{"formula": "Cs2CO3", "sg": "P2_1/c, No. 14", "xc": "r²SCAN", "E_form [eV/atom]": -1.88, "measured": "formation enthalpy -271.88 kcal/mol (298 K)"}
{"formula": "K2MoI4O14", "sg": "C2/c, No. 15", "xc": "r²SCAN", "E_form [eV/atom]": -0.98}
{"formula": "La3Ni4Ga4", "sg": "I-43m", "xc": "r²SCAN", "E_form [eV/atom]": -0.57}
{"formula": "AgBTe2", "sg": "C2/m, No. 12", "xc": "r²SCAN+D3(BJ)", "E_form [eV/atom]": 0.09}